{"formula": "ordered BeSnAs1.5P0.5", "sg": "C2", "xc": "PBEsol, with HSE06's band energies", "electron transport lifetime τ_tr [fs]": 63, "electron mobility along the highest-mobility axis (full matrix elements) [cm²/(V s)]": 450, "n-type Seebeck coefficient magnitude predicted by that model for 10¹⁸ carriers/cm³ [μV K⁻¹]": 400, "DOS effective mass m*_d of electrons with HSE06 band energies [m_e]": 0.70, "momentum scattering time of holes [fs]": 150, "hole mobility along the highest-mobility axis (full matrix elements) [cm²/(V s)]": 1200}